First-principles data

When LaNi2Sn2 in P4/nmm is calculated with r2SCAN meta-GGA, the states at the Fermi level per eV per atom of its element (La 5d) is 0.78, the states at the Fermi level per eV per atom of its element (La 4f) is 0.090, the states at the Fermi level per eV per atom of its element (Ni 3d) is 0.62, the states at the Fermi level per eV per atom of its element (Sn 5s) is 0.036 and the states at the Fermi level per eV per atom of its element (Sn 5p) is 0.39.
We ran r2SCAN meta-GGA on Ga<sub>4</sub>Au<sub>3</sub>Ba in P4/mmm, #123 and found that its states at the Fermi level per eV per atom of its element (Ba 5d) is 0.44, its states at the Fermi level per eV per atom of its element (Au 5d) is 0.080, its states at the Fermi level per eV per atom of its element (Ga 4s) is 0.072 and its states at the Fermi level per eV per atom of its element (Ga 4p) is 0.38.
When TiAsTe in Immm, #71 is calculated with r2SCAN meta-GGA, the states at the Fermi level per eV per atom of its element (Ti 3d) is 0.19, the states at the Fermi level per eV per atom of its element (As 4s) is 0.002, the states at the Fermi level per eV per atom of its element (As 4p) is 0.056, the states at the Fermi level per eV per atom of its element (Te 5s) is 0.001 and the states at the Fermi level per eV per atom of its element (Te 5p) is 0.089.
When Rh2Pt3 in I4/mmm is calculated with r2SCAN meta-GGA, the states at the Fermi level per eV per atom of its element (Rh 4d) is 1.49 and the states at the Fermi level per eV per atom of its element (Pt 5d) is 1.06.
When PtMnTe<sub>4</sub> in C2/m, #12 is calculated with r2SCAN+rVV10, the states at the Fermi level per eV per atom of its element (Mn 3d) is 0.27, the states at the Fermi level per eV per atom of its element (Pt 5d) is 0.15, the states at the Fermi level per eV per atom of its element (Te 5s) is 0.014 and the states at the Fermi level per eV per atom of its element (Te 5p) is 0.33.
We ran r2SCAN meta-GGA on InAuPdMn in F-43m, #216 and found that its states at the Fermi level per eV per atom of its element (Mn 3d) is 0.33, its states at the Fermi level per eV per atom of its element (Pd 4d) is 0.21, its states at the Fermi level per eV per atom of its element (Au 5d) is 0.079, its states at the Fermi level per eV per atom of its element (In 5s) is 0.080 and its states at the Fermi level per eV per atom of its element (In 5p) is 0.45.